{"compound": "BaMg2S3", "space_group": "P-3m1", "method": "PBEsol", "elastic Debye temperature [K]": 364.1}
{"compound": "tetragonal SnSi₁₁", "space_group": "P4̄m2, #115", "method": "PBEsol", "elastic Debye temperature [K]": 530.5}
{"compound": "MgLa3N", "space_group": "Pmmm", "method": "PBEsol", "elastic Debye temperature [K]": 217.5}
{"compound": "cubic Cs₃AgBr₄", "space_group": "Pm3̄m, #221", "method": "PET-OMAD-S (machine-learned potential)", "elastic Debye temperature [K]": 118.4}
{"compound": "orthorhombic Ga₃AlNP₃", "space_group": "Pmm2, #25", "method": "PET-OMat-S (machine-learned potential)", "elastic Debye temperature [K]": 478.1}
{"compound": "orthorhombic TaV₂Ni₆Hg₃", "space_group": "Cmmm, #65", "method": "HSE06", "elastic Debye temperature [K]": 306.6}
{"compound": "TiGe3", "space_group": "Cmcm", "method": "r2SCAN", "elastic Debye temperature [K]": 409.6}
{"compound": "CaMgPN3", "space_group": "Cm", "system": "1 + 1 superlattice", "method": "SevenNet-0 (machine-learned potential)", "elastic Debye temperature [K]": 606.0}
{"compound": "tetragonal Mg₅STe₄", "space_group": "I4̄m2, #119", "method": "PBEsol+D3(BJ)", "elastic Debye temperature [K]": 189.7}
{"compound": "orthorhombic Au₃Ge", "space_group": "Imm2, #44", "method": "PET-OMat-S (machine-learned potential)", "elastic Debye temperature [K]": 117.6}
{"compound": "monoclinic Sr₂SiO₄", "space_group": "P2₁/m, #11", "method": "PBEsol", "elastic Debye temperature [K]": 335.1}
{"compound": "cubic Ba₆SnGeO₂", "space_group": "Fm3̄m, #225", "method": "vdW-DF3-opt1", "elastic Debye temperature [K]": 233.8}
{"compound": "Mg3HfTi2N6", "space_group": "C2/m", "method": "r2SCAN", "elastic Debye temperature [K]": 795.0}
{"compound": "tetragonal Pt₃IrSi₂", "space_group": "P4̄m2, #115", "method": "r2SCAN", "elastic Debye temperature [K]": 338.9}
{"compound": "orthorhombic CsHg₂GaTe₄", "space_group": "I222, #23", "method": "r2SCAN", "elastic Debye temperature [K]": 107.8}
{"compound": "rhombohedral Cs₄BeAs₂", "space_group": "R3̄m, #166", "method": "PBEsol", "elastic Debye temperature [K]": 123.2}
{"compound": "monoclinic Tb₃Y₂Ru₂O₁₂", "space_group": "C2/m, #12", "method": "SevenNet-l3i5 (machine-learned potential)", "elastic Debye temperature [K]": 418.3}
{"compound": "tetragonal BaCa₂Zn", "space_group": "P4/mmm, #123", "method": "HSE06", "elastic Debye temperature [K]": 181.9}
{"compound": "rhombohedral Ba₄SSe₃", "space_group": "R3̄m, #166", "method": "r2SCAN", "elastic Debye temperature [K]": 223.6}
{"compound": "trigonal InSnO₃", "space_group": "P3̄1m, #162", "method": "r2SCAN", "elastic Debye temperature [K]": 310.6}
{"compound": "YAgSe2", "space_group": "P-3m1", "method": "LDA", "elastic Debye temperature [K]": 242.5}
{"compound": "Ag3AuCu2Sn2", "space_group": "Amm2", "method": "PBEsol", "elastic Debye temperature [K]": 213.6}
{"compound": "orthorhombic MgCd₂S₃", "space_group": "Immm, #71", "method": "r2SCAN", "elastic Debye temperature [K]": 363.8}
{"compound": "monoclinic InAl₂GaN₂Sb₂", "space_group": "Pm, #6", "method": "PBEsol", "elastic Debye temperature [K]": 298.3}